| formula | space group | theory | cell volume [Å³] | number of formula units Z |
|---|---|---|---|---|
| HgO | F-43m | DFT-r2SCAN | 143.8 | 4 |